Calculated properties

r2SCAN gives Ti3O3N2 (space group #36) a Pugh's ductility index (B/G) of 2.23, a P-wave velocity VP of 8.96 km s⁻¹, a sound velocity vT (shear mode) of 4.75 km s⁻¹, an average speed of sound of 5.30 km s⁻¹, a Debye temperature of 700 K and a minimum lattice thermal conductivity of 2.0 W/(m K).
r2SCAN predicts that Zn2Ag4Mg5 (space group #2) (remark: metallic, and in good metals electrons carry most of the heat) has a Pugh's ductility index (B/G) of 2.63, a P-wave velocity VP of 4.16 km s⁻¹, a sound velocity vT (shear mode) of 2.09 km s⁻¹, an average speed of sound of 2.35 km s⁻¹, a Debye temperature of 268 K and a minimum lattice thermal conductivity of 0.68 W/(m K).
r2SCAN+rVV10 gives Rb2P3 (space group #69) a Pugh's ductility index (B/G) of 1.98, a P-wave velocity VP of 3.40 km s⁻¹, a sound velocity vT (shear mode) of 1.87 km s⁻¹, an average speed of sound of 2.08 km s⁻¹, a Debye temperature of 197 K and a minimum lattice thermal conductivity of 0.40 W/(m K).
r2SCAN predicts that AlAgS2 (space group #166) has a Pugh's ductility index (B/G) of 3.47, a P-wave velocity VP of 5.07 km s⁻¹, a sound velocity vT (shear mode) of 2.31 km s⁻¹, an average speed of sound of 2.60 km s⁻¹, a Debye temperature of 287 K and a minimum lattice thermal conductivity of 0.74 W/(m K).
r2SCAN gives CuPd6Cr (space group #123) (remark: metallic, and in good metals electrons carry most of the heat) a Pugh's ductility index (B/G) of 3.07, a P-wave velocity VP of 4.78 km s⁻¹, a sound velocity vT (shear mode) of 2.28 km s⁻¹, an average speed of sound of 2.56 km s⁻¹, a Debye temperature of 313 K and a minimum lattice thermal conductivity of 0.88 W/(m K).
r2SCAN gives Sc4GeAsSe2 (space group #10) (remark: metallic, and in good metals electrons carry most of the heat) a Pugh's ductility index (B/G) of 1.48, a P-wave velocity VP of 5.76 km s⁻¹, a sound velocity vT (shear mode) of 3.44 km s⁻¹, an average speed of sound of 3.80 km s⁻¹, a Debye temperature of 413 K and a minimum lattice thermal conductivity of 0.93 W/(m K).
r2SCAN predicts that ZrCu2Al4 (space group P21/m) (remark: metallic, and in good metals electrons carry most of the heat) has a Pugh's ductility index (B/G) of 1.61, a P-wave velocity VP of 6.46 km s⁻¹, a sound velocity vT (shear mode) of 3.76 km s⁻¹, an average speed of sound of 4.18 km s⁻¹, a Debye temperature of 501 K and a minimum lattice thermal conductivity of 1.3 W/(m K).
r2SCAN+rVV10 predicts that C11H10CrO3 (space group #11) has a Pugh's ductility index (B/G) of 2.36, a P-wave velocity VP of 3.27 km s⁻¹, a sound velocity vT (shear mode) of 1.70 km s⁻¹, an average speed of sound of 1.90 km s⁻¹, a Debye temperature of 264 K and a minimum lattice thermal conductivity of 0.81 W/(m K).